Calculated properties

compound	symmetry	system	functional	result
NiIn2	I4/mcm	-	PBEsol+DMFT	Sommerfeld parameter γ 3.195 mJ/(mol K²)
ZrAgInSn	Pmmm	-	DFT (r2SCAN)	formation energy relative to the convex hull 52 meV/atom; cohesive energy 3.84 eV atom⁻¹; electronic density of states at the Fermi level N(EF) 0.35 per eV per atom; band value of the electronic specific heat coefficient 3.32 mJ/(mol K²); mass per unit volume 8.56 g/cm^3; formation energy with SOC -0.285 eV atom⁻¹
η-carbide Nb4Ni2C	-	-	DFT (r2SCAN)	constant-volume heat capacity (Cv, 50 K) 32.2 J/(mol K); constant-volume heat capacity (Cv, 100 K) 89.6 J/(mol K); constant-volume heat capacity (Cv, 200 K) 135.1 J/(mol K); constant-volume heat capacity (Cv, 298 K) 152.6 J/(mol K); constant-volume heat capacity (Cv, 600 K) 168.0 J/(mol K); constant-volume heat capacity (Cv, 1000 K) 172.2 J/(mol K)
CoAg	P3m1	-	PBEsol+DMFT	Sommerfeld parameter γ 28.04 mJ/(mol K²)
Ca8AgAu2	Cm	-	DFT (r2SCAN)	formation energy relative to the convex hull 70 meV/atom; cohesive energy 2.76 eV atom⁻¹; electronic density of states at the Fermi level N(EF) 0.78 per eV per atom; band value of the electronic specific heat coefficient 20.4 mJ/(mol K²); mass per unit volume 3.80 g/cm^3; formation energy with SOC -0.369 eV atom⁻¹
TiCo2As2	P-3m1	+1% uniaxial strain along [1-100]	PBEsol+DMFT	Sommerfeld parameter γ 14.320 mJ/(mol K²)
La4InN	Cmcm	-	DFT (r2SCAN)	formation energy relative to the convex hull 93 meV/atom; cohesive energy 4.59 eV atom⁻¹; electronic density of states at the Fermi level N(EF) 0.75 per eV per atom; band value of the electronic specific heat coefficient 10.56 mJ/(mol K²); mass per unit volume 6.52 g/cm^3
SrCa3Ag8	R3m	-	DFT (r2SCAN)	formation energy relative to the convex hull 53 meV/atom; cohesive energy 2.81 eV atom⁻¹; electronic density of states at the Fermi level N(EF) 0.52 per eV per atom; band value of the electronic specific heat coefficient 14.8 mJ/(mol K²); mass per unit volume 6.56 g/cm^3